Computed values

formula; space group; case; theory; remark; enthalpy of solution from the pure element [eV]
niobium monoxide (NbO); #221; dilute Cu solute; r2SCAN; "it replaces Nb; with a chemical potential of -0.38 eV for the replaced atom"; 1.99
AlB2-type yttrium disilicide; -; dilute Rh solute; r2SCAN; "it replaces Si; with a chemical potential of 0.0 eV for the replaced atom"; -3.13
orthorhombic NiGe; Pnma; dilute Ga solute; r2SCAN; "it replaces Ge; with a chemical potential of -0.23 eV for the replaced atom"; -0.46
Cr3Si-type V₃Ge; -; dilute point defect B_Ge; r2SCAN; with a chemical potential of -1.46 eV for the replaced atom; -0.17
MoTe2; P21/m; dilute Ag solute; r²SCAN+rVV10; "it replaces Te; with a chemical potential of -0.29 eV for the replaced atom"; 1.33
Sn₂Au; #61; dilute Pd solute; r2SCAN; "it replaces Au; with a chemical potential of -0.29 eV for the replaced atom"; -0.89
Al₂Ta₃C; #213; dilute Bi solute; r2SCAN; "it replaces Al; with a chemical potential of -0.42 eV for the replaced atom"; 2.87